At the r2SCAN level, ZrMo2O8 in C2/c shows a volume of the unit cell (44 atoms) of 575.1 Å³.
At the SevenNet-l3i5 (machine-learned potential) level, YScAl2O6 in Imm2 shows a volume of the unit cell of 202.4 Å³, a number of formula units Z of 2 and a volume per atom of 10.12 Å³.
At the PET-MAD-S 1.6 (machine-learned potential) level, Zr2RuZn in P4/mmm shows a volume of the unit cell (4 atoms) of 71.66 Å³.
According to r2SCAN, Ni2RuRe3O11F in Pmma has a volume of the unit cell of 386.3 Å³ and a number of atoms in the cell of 36.
At the r2SCAN level, Ca8Mg2Pd in C2/m shows a volume of the unit cell (22 atoms) of 758.8 Å³.
At the PBE level, simple cubic Bi shows a volume of the unit cell (1 atom) of 35.14 Å³.
According to PBEsol, Ti3N in P6322 has a volume of the unit cell (Z = 2) of 107.7 Å³ and a volume per atom of 13.46 Å³.
At the CAM-B3LYP level, Ga3Al2Bi3Sb2 in C2 shows a volume of the unit cell of 607.8 Å³, a number of atoms in the cell of 20 and a volume per atom of 30.39 Å³.
According to r2SCAN, NaTi(CN2)2 in R-3m has a volume of the unit cell (hexagonal axes) of 278.9 Å³ and a number of atoms in the cell of 24.
According to PBEsol, Rb5Na3S4 in Pm has a volume of the unit cell of 357.9 Å³ and a number of formula units Z of 1.
At the HSE06 level, Ca6Se3O2 in C2/m shows a volume of the unit cell of 502.0 Å³, a number of atoms in the cell of 22 and a volume per atom of 22.82 Å³.
According to r2SCAN, Na2Ca3Al2F14 in I2_13 has a volume of the unit cell (Z = 4) of 1062 Å³ and a volume per atom of 12.64 Å³.
At the r2SCAN level, Li2MnN2 in Ibam shows a volume of the unit cell of 200.2 Å³ and a number of formula units Z of 4.
At the r2SCAN level, CaZnTeSO8 in P3m1 shows a volume of the unit cell of 168.4 Å³ and a number of formula units Z of 1.
At the WC level, Pd3In in Pm-3m shows a volume of the unit cell (4 atoms) of 63.10 Å³ and a volume per atom of 15.78 Å³.
At the PBEsol level, Sr2Ca2Si3GeN4 in Pm shows a volume of the unit cell (12 atoms) of 191.8 Å³.
At the MACE-MPA-0 (machine-learned potential) level, CsKSn2O3 in C2 shows a volume of the unit cell of 731.0 Å³ and a number of formula units Z of 4.
At the r2SCAN level, GeTiO4 in P6_3mc shows a volume of the unit cell (Z = 2) of 271.9 Å³.
According to mBEEF, MgPtPdGa in Pmmm has a volume of the unit cell (4 atoms) of 58.19 Å³.
At the r2SCAN level, CsPdF6 in R-3 shows a volume of the unit cell (hexagonal axes) of 407.8 Å³ and a number of atoms in the cell of 24.
At the r2SCAN level, ZnO in P42/mnm shows a volume of the unit cell (Z = 4) of 99.12 Å³.
At the r2SCAN level, G-phase Ta6Co16Ge7 shows a volume of the unit cell of 1451 Å³ and a number of atoms in the cell of 116.
At the r2SCAN level, Mg2Zr2WO6(BO3)2 in C2 shows a volume of the unit cell of 405.5 Å³ and a number of formula units Z of 2.
At the MACE-MPA-0 (machine-learned potential) level, Hf3Zr5C4S2O2 in Pm shows a volume of the unit cell of 222.9 Å³ and a number of atoms in the cell of 16.
According to PET-MAD-S 1.6 (machine-learned potential), Ba2BiInS5 in Cmc2_1 has a volume of the unit cell of 1001 Å³, a number of formula units Z of 4 and a volume per atom of 27.79 Å³.
At the LDA level, B2 VRu in Pm-3m shows a volume of the unit cell (Z = 1) of 25.64 Å³.
At the r²SCANh level, In17Al18BP36 in Pm shows a volume of the unit cell (Z = 1) of 1611 Å³ and a volume per atom of 22.37 Å³.
According to revTPSS, Na2CdGe2Se6 in Cc has a volume of the unit cell of 1237 Å³ and a number of atoms in the cell of 44.
At the r²SCAN+rVV10 level, Zn2(AsO4)(OH) in Pnnm shows a volume of the unit cell of 422.3 Å³ and a number of formula units Z of 4.
At the PBE level, rock-salt CdO shows a volume of the unit cell (8 atoms) of 109.2 Å³ and a volume per atom of 13.65 Å³.
At the SevenNet-0 (machine-learned potential) level, SrSnO3 in Cmcm shows a volume of the unit cell of 275.1 Å³, a number of atoms in the cell of 20 and a volume per atom of 13.76 Å³.
At the r2SCAN level, Pd8Ga2Bi in C2/m shows a volume of the unit cell (Z = 2) of 348.9 Å³.